Bi2Ni5Ta (I4/mmm) was studied in r2SCAN+rVV10, where its total spin moment equals 0.00 μB per formula unit. Within r2SCAN+rVV10, SnTiAg2O6 (P2/m) is found to have a total spin moment of 0.00 μB per formula unit. Within DFT-r2SCAN, Al3LiCs2F12 (R-3m) is found to have a total spin moment of 0.00 μB per formula unit. RbNiNb2O7 (Pmc21) was studied in PBE+U (remark: another spin order may be lower), where its total spin moment equals 3.00 μB per formula unit. Nb2CuTe4 (P21/m) was studied in r2SCAN+rVV10, where its total spin moment equals 0.00 μB per formula unit. CoFeMg8O10 (Cm) was studied in DFT-r2SCAN (remark: another spin order may be lower), where its total spin moment equals 7.02 μB per formula unit. Within r2SCAN+rVV10, Ta3S4 (P63/m) is found to have a total spin moment of 0.00 μB per formula unit. Ta3S2 (Aem2) was studied in r2SCAN-L, where its total spin moment equals 0.00 μB per formula unit. Within DFT (LDA), NpAsTe (P4/nmm) (remark: other calculations of this phase find no net moment) is found to have a total spin moment of 3.54 μB per formula unit. Within HISS, MoInO4 (Cmmm) is found to have a total spin moment of 1.00 μB per formula unit. CuFeAsI (Cm) was studied in r2SCAN+rVV10, where its total spin moment equals 0.00 μB per formula unit. Within r2SCAN+rVV10, Ag2SiTe3 (Cc) is found to have a total spin moment of 0.00 μB per formula unit. ZnMgBa6 (I4/mmm) was studied in DFT-r2SCAN, where its total spin moment equals 0.00 μB per formula unit. Within DFT-PBEsol, Fe6ZrGe6 (P6/mmm) (remark: other calculations of this phase find no net moment) is found to have a total spin moment of 10.92 μB per formula unit. Within DFT-r2SCAN, BiNi2Lu5 (I4/mcm) is found to have a total spin moment of 0.00 μB per formula unit. Within optB88-vdW, ζ-Mn2N (Pbcn) (remark: other calculations of this phase find no net moment) is found to have a total spin moment of 4.04 μB per formula unit. Na7Lu8PdS16 (C2/m) was studied in DFT-HSE06, where its total spin moment equals 1.00 μB per formula unit. Within r2SCAN+rVV10, V2HgO6 (Ccce) is found to have a total spin moment of 0.00 μB per formula unit. C6H8Cl6Cu2N4 (P-1) was studied in optB88-vdW (remark: not the ground state), where its total spin moment equals 2.00 μB per formula unit. Within v2-sregTM, Co5Ir2Ag3 (P3m1) (remark: another spin order may be lower) is found to have a total spin moment of 9.2 μB per formula unit. ZnLi4P2 (Cc) was studied in r2SCAN+rVV10, where its total spin moment equals 0.00 μB per formula unit. CoFe2 (P-3m1) was studied in DFT-PBEsol, where its total spin moment equals 6.81 μB per formula unit. Within BEEF-vdW, AlCoIrZr (F-43m) (remark: other calculations of this phase find no net moment) is found to have a total spin moment of 1.0 μB per formula unit. Within DFT-r2SCAN, Rh6NaSiP3 (P-6m2) is found to have a total spin moment of 0.00 μB per formula unit. Within DFT-r2SCAN, SnAl2CdN4 (Pc) is found to have a total spin moment of 0.00 μB per formula unit. Within r2SCAN+U, FeMnO3 (P-1) is found to have a total spin moment of 1.0 μB per formula unit. MnFe8Ga7Te8O48 (C2) was studied in DFT-HSE06, where its total spin moment equals 6.00 μB per formula unit. Ta4Ti2CN5 (P3m1) was studied in DFT-HSE06 (remark: another spin order may be lower), where its total spin moment equals 1.48 μB per formula unit. Bi2RbF7 (P1) was studied in r2SCAN+rVV10, where its total spin moment equals 0.00 μB per formula unit. Ti2Zn5Ge (Pbam) was studied in DFT-r2SCAN, where its total spin moment equals 0.00 μB per formula unit. RbK3Li12Nb16O32 (P-3m1) was studied in DFT-r2SCAN, where its total spin moment equals 0.00 μB per formula unit. Within PBE+D3(BJ), SnVTi2Se8 (P-3m1) (remark: another spin order may be lower) is found to have a total spin moment of 1.07 μB per formula unit.